Simulation summary

| Formula | Symmetry | System | Method | Remark | Result | measured |
|---|---|---|---|---|---|---|
| TiV3 | P4/nmm | - | LDA | - | density of states N(E) averaged over approximately EF ± 0.2 eV 1.773 states/eV per atom | - |
| Fe2(SeO4)3 | P2_1/c | - | r²SCAN+U and HSE06 | - | total (electronic + ionic) dielectric constant 10.3 | - |
| HfZrPd2 | P4/mmm | - | r2SCAN | - | density of states at the Fermi level with spin-orbit coupling 0.94 per eV per atom | - |
| alpha-N | Pa-3 | P = 2 GPa | HSE06+D3 | - | cell length a 5.141 Å; calculated density 1.369 g/cm3; avg. NN distance rNN 1.101 Å | N2 (α, cubic, Pa-3) at ambient pressure: a = 5.67 Å; N2 (α-cubic, Pa-3) at ambient pressure: density 1.0265 g/cm³ (20.6 K) |
| KPtS2O9 | P-1 | - | r2SCAN | - | total spin magnetic moment with spin-orbit coupling 0.26 μB per formula unit | - |
| Sr2Fe3O3S2 | Pbam | T = 300 K | r2SCAN | - | frequency at which the normalised accumulated lattice thermal conductivity for 100 nm crystallites reaches 50% 94 cm-1; frequency at which the normalised accumulated lattice thermal conductivity for 100 nm crystallites reaches 90% 277 cm-1 | - |
| MgCdS2 | R3m | - | r2SCAN | - | cell length a 4.080 Å; c-axis length 19.96 Å; calculated density 3.476 g/cm3; avg. NN distance rNN 2.471 Å; shortest center-to-vertex distance in the Mg coordination polyhedron 2.442 Å; maximum first-shell Mg–neighbour separation r_max 2.469 Å | - |
| Y2Pd5Au | I4/mmm | - | r2SCAN | - | CIELAB lightness 79; CIELAB red-green coordinate a* 0.00; b* -3; chroma C* 3 | - |
| Tl3Y2NpTe6 | C2/m | - | r²SCAN+rVV10 | - | hole effective mass at 2 degrees from the direction perpendicular to the ab plane 0.21 m₀; m*h,b 0.35 m₀; mh at 2° to [100] 0.36 m₀ | - |
| TiHfZn4 | F-43m | - | PBEsol | - | softest optical mode frequency at q = 0 (negative if unstable) 101.0 cm-1 | - |
| B2 CoGa | Pm-3m | - | r²SCAN, with independent particles | - | optical constant k of the film at 365 nm 1.51; film RI at 365 nm 2.32 | - |
| Hf3Ru4Ga | Pmmm | - | r2SCAN | - | mean Bader charge on hafnium atoms 1.60 e; mean Bader charge on ruthenium atoms -1.27 e; mean Bader charge on gallium atoms 0.28 e | - |
| Mg2Pd2Zn | Immm | - | r2SCAN | - | absolute value of the nuclear quadrupole coupling constant of palladium 202 MHz; max. NQR freq. (Pd) 58.6 MHz; Vzz(Zn) 8.75 ×10²¹ V/m²; asymmetry parameter of the electric field gradient at Zn 0.86; absolute value of the nuclear quadrupole coupling constant of zinc 25.8 MHz; max. NQR freq. (Zn) 6.99 MHz | - |
| LiYF4 | I4_1/a | - | r2SCAN | - | average sound velocity vm 3.23 km s⁻¹; maximum speed of sound in any direction 6.54 km s⁻¹; minimum sound velocity over all directions 1.93 km s⁻¹; longitudinal acoustic impedance of the polycrystalline aggregate 23.0 MRayl; κ_min (Cahill, 300 K) 1.06 W/m-K | - |
| Sc5PS4 | Immm | - | r2SCAN | - | r2SCAN square-wire resistivity ρ (w = 8 nm, T = 300 K, any SOC correction included) 33.6 μΩ-cm; Drude momentum relaxation time of electrons at 300 K in r2SCAN, with any spin-orbit coupling correction included 5.7 fs; r2SCAN Ziman electron-phonon resistivity at 77 K, SOC-corrected where applicable 3.55 μΩ-cm; ħω_p (r2SCAN, incl. any SOC correction) 5.75 eV; relative increase in electron-phonon resistivity with temperature at 300 K in r²SCAN (spin-orbit correction included, if any) 0.371 % per K; ρ_max/ρ_min over crystal directions 1.05 | - |
| CoUI6 | P-1 | - | r²SCAN+U+rVV10 shifted to the HSE06 gap | - | theoretical offset of the absorption onset above the band gap 0.20 eV; direct-transition absorption onset at α = 10 × 10⁴ cm⁻¹ 3.73 eV; direct contribution to the absorption coefficient at 589 nm 0.00 per μm; ideal solar cell efficiency η (thickness L = 0.5 μm, direct absorption) 5.6 % | - |
| Ga3AlP4 | R3m | -0.8% [0001] uniaxial strain | HSE06 | - | theoretical energy band gap 2.19 eV | - |
| AlP0.75Sb0.25/GaAs on GaAs(001) | - | - | HSE06 + spin-orbit coupling | - | hole barrier from AlP0.75Sb0.25 into GaAs -0.356 eV; theoretical band gap Eg of AlP0.75Sb0.25 1.504 eV; theoretical band gap Eg of GaAs 1.304 eV | - |
| Hf4Pd4BiSb3 | Fmm2 | - | r²SCAN+D3(BJ) | - | formation energy from the elements -0.47 eV atom⁻¹ | - |
| 2H-SnS2 | - | -0.8% (10-10) biaxial strain | rVV10 | - | cell volume per atom 23.3 Å³ per atom | - |
| GaAl6P6As | R3m | - | HSE06 | without LO-TO splitting | top zone-centre optical mode 492 cm-1 | - |
| Cu2GeSeS2 | Cc | - | SevenNet-0+D3(BJ) (machine-learned potential) | - | S-wave velocity of the polycrystalline material 1.859 km s⁻¹; θD from the mean sound velocity 234.6 K | - |
| InAl | P2_1/m | - | r2SCAN | - | density of states at the Fermi level 0.40 per eV per atom | - |
| Pb3Si5 | I-42m | - | PBEsol | - | bulk modulus B0 56 GPa | - |